{"compound": "KH₂SI", "space_group": "Pmma, no. 51", "method": "DFT-r2SCAN", "unit cell volume [Å³]": 306.1, "number of formula units Z": 2}
{"compound": "PdB", "space_group": "Cmcm, no. 63", "method": "r²SCAN+rVV10", "conventional cell volume [Å³]": 82.53, "number of atoms in the cell": 8}
{"compound": "G-phase Ti₆Co₁₆Si₇", "method": "DFT-r2SCAN", "unit cell volume (Z = 4) [Å³]": 1360}
{"compound": "CaCdO₂", "space_group": "Pnma, no. 62", "method": "MACE-MPA-0 (machine-learned potential)", "cell volume [Å³]": 227.5, "number of atoms in the cell": 16}
{"compound": "MnAl₄", "space_group": "Im3̄m, no. 229", "method": "SevenNet-0 (machine-learned potential)", "unit-cell volume (10 atoms) [Å³]": 176.8}
{"compound": "KLaSn₂O₆", "space_group": "P4/mmm, no. 123", "method": "MACE-MPA-0+D3(BJ) (machine-learned potential)", "cell volume [Å³]": 135.7, "number of atoms in the cell": 10, "volume per atom [Å³]": 13.57}
{"compound": "SmCo2P2", "space_group": "Pnma", "method": "DFT-r2SCAN", "unit cell volume [Å³]": 301.0, "number of formula units Z": 4}
{"compound": "HfZrO₄", "space_group": "P2/c, no. 13", "method": "PET-OMat-S (machine-learned potential)", "cell volume V (12 atoms) [Å³]": 172.4}
{"compound": "InGa3TeSe3", "space_group": "R3m", "method": "r²SCAN+rVV10", "cell volume (hexagonal axes) [Å³]": 1306, "number of formula units Z": 6}
{"compound": "AlGaPAs", "space_group": "I4̄m2, no. 119", "method": "vdW-DF3-opt2", "volume of the unit cell (16 atoms) [Å³]": 285.9, "volume per atom [Å³]": 17.87}
{"compound": "YSc3Sb4", "space_group": "Pm-3m", "method": "DFT-PBEsol", "unit cell volume (Z = 1) [Å³]": 205.2}
{"compound": "ScSiB", "space_group": "Imma, no. 74", "method": "DFT-r2SCAN", "volume of the unit cell (Z = 4) [Å³]": 155.0}
{"compound": "MgAgP", "space_group": "F-43m", "method": "DFT-r2SCAN", "conventional cell volume (Z = 4) [Å³]": 227.4}
{"compound": "ZnNi₄O₅", "space_group": "R3̄m, no. 166", "method": "r²SCAN+U", "volume of the unit cell (hexagonal axes) [Å³]": 300.9, "number of atoms in the cell": 30}
{"compound": "Ca3Mn2WO9", "space_group": "P21/c", "method": "r²SCAN+U", "unit cell volume [Å³]": 687.0, "number of formula units Z": 4}
{"compound": "La2SbBi", "space_group": "R-3m", "method": "PET-OMat-S (machine-learned potential)", "unit cell volume (hexagonal axes, 12 atoms) [Å³]": 432.4, "volume per atom [Å³]": 36.03}
{"compound": "IrI3", "space_group": "C2/m", "method": "r²SCAN+rVV10", "unit cell volume [Å³]": 524.2, "number of atoms in the cell": 16}
{"compound": "rock-salt ZnO", "space_group": "Fm-3m", "method": "r²SCAN+rVV10", "cell volume V [Å³]": 77.04, "number of atoms in the cell": 8}
{"compound": "Lu₄HfN₅", "space_group": "I4/mmm, no. 139", "method": "DFT-r2SCAN", "volume of the unit cell (Z = 2) [Å³]": 256.8}
{"compound": "B2 ScIr", "method": "DFT-r2SCAN", "cell volume V [Å³]": 33.14, "number of formula units Z": 1, "volume per atom [Å³]": 16.57}
{"compound": "Heusler LiAg₂Sn", "method": "revTPSS", "unit cell volume (16 atoms) [Å³]": 279.6}
{"compound": "SbTaO₄", "space_group": "Pnna, no. 52", "method": "MACE-MPA-0 (machine-learned potential)", "volume of the unit cell (Z = 4) [Å³]": 342.6}
{"compound": "NaNiNbO₄", "space_group": "P4₃22, no. 95", "method": "PBE+U", "volume of the unit cell [Å³]": 351.4, "number of formula units Z": 4}
{"compound": "BaSrTaMoO₆", "space_group": "F4̄3m, no. 216", "method": "DFT-r2SCAN", "unit cell volume (Z = 4) [Å³]": 538.8}